First-principles data

compound, space group, system, theory, result
H6NaOsY, "F-43m, cubic", -, HSE06+BSE, energy of the lowest bright exciton 3.821 eV; refractive index at 589 nm with excitons 2.440
CaRhO6I, P312, on the lattice of BaRhO6I, HSE06+BSE, energy of the lowest bright exciton 2.229 eV